Calculated properties

r²SCAN gives Mg2PdAu8 (C2/m, no. 12) a 450 nm reflectance of 48 %, a 550 nm reflectance of 64 %, a 633 nm reflectance of 74 % and a 650 nm reflectance of 76 %.
r²SCAN gives the (110) surface of HfTi4N5 (I4/mmm) (6.4 Å film) a specific surface energy of 1.45 J m⁻².
r²SCAN gives LaPtGe3 (I4mm) a mean atomic volume of 20.3 Å3/atom.
r²SCAN gives AgGeO(AsO4) (C2/c, no. 15) a centroid of the Ag-projected phonon DOS of 103 1/cm, a centroid of the Ge-projected phonon DOS of 255 1/cm, a centroid of the As-projected phonon DOS of 328 1/cm and a centroid of the O-projected phonon DOS of 466 1/cm.
r²SCAN predicts that Cu3NiS4 (I-42m, no. 121) has a modulus of the sulfur nuclear quadrupole coupling e²Qq/h of 3.73 MHz and a frequency of the uppermost S NQR line of 1.87 MHz.
r2SCAN+rVV10 gives TiTe5 (Cm, no. 8) an exfoliation energy (E_exf) of 19.3 meV/Å^2, an exfoliation energy per atom of 86 meV/atom and an electrostatic potential step across the monolayer of 0.04 eV.
r²SCAN predicts that Ti5In2 (C2/m, no. 12) has a mean atomic volume of 18.5 Å3/atom.
r2SCAN with HSE06 band edges predicts that Ca vacancy in CaS3O10 (P21/c) (remark: further charges may be stable) has an emission linewidth at room temperature for electron capture by the -1 charge state of 0.90 eV.
ensemble Monte Carlo (on r2SCAN's valleys corrected by HSE06) gives Mg3Ga2Se6 (C2) (bands: hse06, direction: fastest, kelvin: 300, field: 100, length: 50) an electron peak velocity v_peak of 1.52 10⁷ cm/s, a field required for 90% of maximum electron velocity of 49 kV/cm, a field strength at which the electron drift velocity vd peaks of 68 kV/cm, an electron velocity roll-off from the peak field Ep to 2E_p of 24 %, an electron drift velocity at 100 kV/cm of 1.35 10⁷ cm/s and an electron ⟨E⟩ at 100 kV/cm of 0.359 eV.
r²SCAN predicts that PbPdF6 (R-3) has a mean atomic volume of 15.4 Å3/atom.
r²SCAN gives Pd3Au2Zn2 (R-3m, no. 166) an unscreened Drude ħω_p of 5.48 eV, a minimum unscreened plasma energy over polarizations of 5.42 eV, a plasmonic quality factor −ε1/ε2 at 633 nm of 0.38, a solar absorptance αs (opaque) of 36 %, a visible light transmission (VLT) through a 10 nm film of 28 % and a spectral width of the indefinite-permittivity range of 0.00 eV.
r²SCAN predicts that Sc7SiS5 (Cmcm, no. 63) has a spectral width of the indefinite-permittivity range of 0.00 eV and an average imaginary part of the interband relative permittivity (800–2500 nm) of 30.
r2SCAN+U predicts that Fe2IrO6 (Pnnm, no. 58) has an E above hull of 79 meV/atom, a crystallographic density Dx of 6.62 g/cm3 and a ΔHf (incl. SOC) of -1.236 eV atom⁻¹.
r²SCAN gives V6Cr2Al (C2/m, no. 12) a magnetization M of 0.00 Bohr magnetons per atom.
r²SCAN gives CaAgGe2 (P21/m, no. 11) an average imaginary part of the interband relative permittivity (800–2500 nm) of 20.
r²SCAN gives the (11-20) facet of MnAl5 (R-3c, no. 167) a workfunction of 4.15 eV.
Boltzmann equation in r2SCAN predicts that sulvanite Cu3VS4 (temperature: 300) has an isotropic average of the lattice thermal conductivity tensor at room temperature (Boltzmann transport, r2SCAN meta-GGA) of 8.72 W/mK, a smallest eigenvalue of the κL tensor at room temperature (r2SCAN-BTE) of 8.72 W/mK, a ratio of κL in the most conductive direction to that in the least conductive at room temperature (Boltzmann transport, r²SCAN) of 1.00 and a mean relative spectral width of the phonon modes at room temperature from Boltzmann transport theory at the r²SCAN level of 1.75 %.
HSE06 + spin-orbit coupling predicts that holes in InN (F-43m) has a Seebeck coefficient S at T = 900 K and doping concentration 1e+18 cm⁻³ of -138 uV/K, a Seebeck coefficient S at T = 900 K and doping concentration 1e+19 cm⁻³ of 361 uV/K, a Seebeck coefficient S at T = 900 K and doping concentration 1e+20 cm⁻³ of 357 uV/K and a Seebeck coefficient S at T = 900 K and doping concentration 1e+21 cm⁻³ of 175 uV/K.
r²SCAN gives Ca2Mn3CuGe4 (P-4m2, no. 115) (remark: metallic, and in good metals electrons carry most of the heat) a Pugh ratio (K/G) of 1.50, a compressional wave velocity of 5.04 km/s, a transverse acoustic velocity of 3.00 km/s, an average acoustic velocity of 3.32 km/s, a Debye temperature (ΘD) of 373 K and a minimal lattice thermal conductivity (k_min) of 0.88 W/mK.
r2SCAN+U predicts that SrCrF4 (I4/mcm) has a specific heat at constant volume at 298 K of 0.606 J g⁻¹ K⁻¹.
r2SCAN+rVV10 gives Gd3Au3Bi4 (I-43d, no. 220) a mean atomic volume of 25.8 Å3/atom.
HSE06 gives an O self-interstitial (O_i) in amorphous silicon-oxygen (33.3 at.% Si and 66.7 at.% O) (⟨…⟩ over sites) (remark: this method missed its lab check; a learned potential made the glass; HSE06 spreads holes too much in silica) a vertical charge transition level above the VBM, charge +1 to 0 of 2.95 eV, an EC − Et, vertical transition +1 → 0 of 4.54 eV, a vertical charge transition level above the VBM, charge -1 to 0 of 0.96 eV, an EC − Et, vertical transition -1 → 0 of 6.54 eV, a vertical charge transition level above the VBM, charge -2 to -1 of 2.41 eV and an EC − Et, vertical transition -2 → -1 of 5.09 eV.
r²SCAN predicts that RhCuSn4 (I4/mcm, no. 140) has an imaginary part of the dielectric constant due to interband transitions at 0.5 eV of 47, an imaginary part of the dielectric constant due to interband transitions at 0.75 eV of 48, an imaginary part of the dielectric constant due to interband transitions at 1 eV of 57, an imaginary part of the dielectric constant due to interband transitions at 1.25 eV of 46, an imaginary part of the dielectric constant due to interband transitions at 1.5 eV of 43 and an imaginary part of the dielectric constant due to interband transitions at 2 eV of 30.
r²SCAN gives V5RhGe2 (P-4m2, no. 115) an imaginary part of the dielectric constant due to interband transitions at 0.5 eV of 65, an imaginary part of the dielectric constant due to interband transitions at 0.75 eV of 46, an imaginary part of the dielectric constant due to interband transitions at 1 eV of 50, an imaginary part of the dielectric constant due to interband transitions at 1.25 eV of 53, an imaginary part of the dielectric constant due to interband transitions at 1.5 eV of 47 and an imaginary part of the dielectric constant due to interband transitions at 2 eV of 29.